DFT results

Task: estimate the r2SCAN+rVV10 result for Fm-3m Na2S(111) on P63/mmc BaAgP(0001).
Answer: work of separation (WoS) 0.92 J m⁻², closest atomic contact across the interface 2.94 Å and interfacial dipole energy -0.09 eV

Task: estimate the r2SCAN+D3(BJ) result for TaMo4Se10 (P1) (at 3 GPa).
Answer: cell length a 5.743 Å, unit-cell parameter b 6.424 Å, lattice parameter c 8.772 Å, theoretical density 7.707 g/cm³, mean NN distance 2.516 Å and shortest center-to-vertex distance in the Ta coordination polyhedron 2.542 Å

Task: estimate the r2SCAN and r2SCAN+rVV10 result for Mg2HgCdSe4 (I-42m).
Answer: ordinary refractive index 2.431 and n (E ∥ c) 2.392

Q: What does AM05 give for SrPd2Al3 (P6/mmm)?
A: The N(E) within ~0.2 eV of EF is 0.599 states/eV per atom.